Calculated properties

compound; symmetry; functional; result
CsRbS8; C2; DFT-r2SCAN; "unit cell volume 739.8 Å³; number of atoms in the cell 20"
B2 AgLa; -; vdW-DF-cx; unit cell volume (2 atoms) 53.02 Å³
CuTi3; Pm-3n, No. 223; DFT-r2SCAN; "unit cell volume 123.3 Å³; number of atoms in the cell 8"
FeMnNi; P3m1, No. 156; SevenNet-0 (machine-learned potential); "unit cell volume 31.95 Å³; number of atoms in the cell 3; volume per atom 10.65 Å³"
BaLa2Pt; R3m, No. 160; HSE12s; unit cell volume (hexagonal axes, Z = 3) 507.8 Å³
δ-NiIn; Pm-3m; DFT-PBE; "unit cell volume 31.39 Å³; number of formula units Z 1"
LaSSeTl; P-6m2, No. 187; r2SCAN+rVV10; "unit cell volume 242.0 Å³; number of formula units Z 2; volume per atom 30.25 Å³"
In2O8SnTe; Cmmm, No. 65; r2SCAN+D3(BJ); "unit cell volume (Z = 2) 295.1 Å³; volume per atom 12.29 Å³"
Zr2W3N5; P-6m2; DFT-PBEsol; unit cell volume (Z = 1) 107.7 Å³
V2Cu3; I4/mmm; MACE-MPA-0 (machine-learned potential); "unit cell volume 125.5 Å³; number of atoms in the cell 10"
CdSe2Zn; P3m1, No. 156; SevenNet-0 (machine-learned potential); "unit cell volume 213.6 Å³; number of formula units Z 2"
B3Ba2O9ScZn; P-1, No. 2; DFT-r2SCAN; "unit cell volume 415.7 Å³; number of atoms in the cell 32"